First-principles data

GAM predicts that Ti$_4$Cu$_3$ in #139 has an E$_{form}$ of -0.04 eV per atom.